{"formula": "monoclinic Ba2S6ScTa", "sg": "P2_1/c", "xc": "HSE06 + spin-orbit coupling", "ratio of electrical conductivity to relaxation time at 900 K without doping [×10¹⁸ per Ω m s]": 0.0018}
{"formula": "orthorhombic Ca2Pd2Pt", "sg": "Immm", "xc": "r²SCAN", "optical dielectric constant (real part, 633 nm)": 1.2, "imaginary part of the dielectric constant at a wavelength of 633 nm": 11}